{"formula": "HgPdF₄", "sg": "I4/mcm, #140", "xc": "r2SCAN+rVV10", "unit cell volume [Å³]": 325.9, "number of formula units Z": 4}
{"formula": "NiCoS4", "sg": "P21/c", "xc": "r2SCAN meta-GGA", "unit cell volume [Å³]": 176.4, "number of atoms in the cell": 12, "volume per atom [Å³]": 14.70}
{"formula": "Nb₄BPTe₂", "sg": "P3̄m1, #164", "xc": "DFT (PBE)", "unit cell volume (Z = 1) [Å³]": 144.9, "volume per atom [Å³]": 18.12}
{"formula": "PtPd₂Au", "sg": "P4/mmm, #123", "xc": "DFT-LDA", "unit cell volume (Z = 1) [Å³]": 59.40}
{"formula": "Li₂Bi₂Se₃S", "sg": "Imm2, #44", "xc": "DFT-LDA", "unit cell volume [Å³]": 358.3, "number of formula units Z": 2, "volume per atom [Å³]": 22.39}
{"formula": "K₂VO₂(BO₃)", "sg": "Pm, #6", "xc": "r2SCAN meta-GGA", "unit cell volume [Å³]": 121.0, "number of atoms in the cell": 9}
{"formula": "AuPSeS", "sg": "P1, #1", "xc": "r2SCAN+D3(BJ)", "unit cell volume (Z = 2) [Å³]": 181.6, "volume per atom [Å³]": 22.71}
{"formula": "PtSn3O5", "sg": "P-3m1", "xc": "r2SCAN+rVV10", "unit cell volume (Z = 2) [Å³]": 250.7}
{"formula": "ZnGeP₂", "sg": "Pna2₁, #33", "xc": "DFT (PBE)", "unit cell volume [Å³]": 329.2, "number of formula units Z": 4, "volume per atom [Å³]": 20.58}
{"formula": "LaRuSi₃", "sg": "Fmm2, #42", "xc": "SOGGA", "unit cell volume (20 atoms) [Å³]": 350.1}
{"formula": "D019 MoIr₃", "xc": "DFT (PBEsol)", "unit cell volume (8 atoms) [Å³]": 113.9}
{"formula": "AlB₃N₄", "sg": "P4̄3m, #215", "xc": "revPBE", "unit cell volume (8 atoms) [Å³]": 56.75}
{"formula": "zinc-blende CuBr", "xc": "r2SCAN meta-GGA", "unit cell volume [Å³]": 182.2, "number of formula units Z": 4, "volume per atom [Å³]": 22.77}
{"formula": "LiNbF₆", "sg": "R3̄, #148", "xc": "r2SCAN meta-GGA", "unit cell volume (hexagonal axes, 24 atoms) [Å³]": 319.7}
{"formula": "PdPt5", "sg": "C2/m", "xc": "HSE06 hybrid DFT", "unit cell volume [Å³]": 180.7, "number of formula units Z": 2}
{"formula": "Na₆Ni₅Mn₆O₂₁(O₂)", "sg": "P1, #1", "xc": "r2SCAN+U", "unit cell volume (40 atoms) [Å³]": 450.4, "volume per atom [Å³]": 11.26}
{"formula": "GeC₅Si₂", "sg": "Cm, #8", "xc": "r2SCAN meta-GGA", "unit cell volume [Å³]": 151.9, "number of formula units Z": 2, "volume per atom [Å³]": 9.496}
{"formula": "MgCeRu2P2", "sg": "P-3m1", "xc": "r2SCAN meta-GGA", "unit cell volume [Å³]": 98.24, "number of formula units Z": 1}
{"formula": "CdZn3O4", "sg": "Amm2", "xc": "DFT (PBEsol)", "unit cell volume [Å³]": 215.3, "number of formula units Z": 2, "volume per atom [Å³]": 13.46}
{"formula": "NiPd₅GeSi₂", "sg": "Amm2, #38", "xc": "DFT (PBEsol)", "unit cell volume (Z = 2) [Å³]": 246.8, "volume per atom [Å³]": 13.71}
{"formula": "CoAg", "sg": "P6̄m2, #187", "xc": "MACE-MPA-0 (machine-learned potential)", "unit cell volume [Å³]": 29.46, "number of atoms in the cell": 2}
{"formula": "TiTaSi₄", "sg": "Amm2, #38", "xc": "DFT (PBEsol)", "unit cell volume [Å³]": 171.0, "number of atoms in the cell": 12}
{"formula": "CaMgTi4O8", "sg": "Amm2", "xc": "r2SCAN+D3(BJ)", "unit cell volume (28 atoms) [Å³]": 282.9, "volume per atom [Å³]": 10.10}
{"formula": "Cs₄Hg₃F₁₀", "sg": "I4/mmm, #139", "xc": "r2SCAN meta-GGA", "unit cell volume [Å³]": 696.7, "number of formula units Z": 2}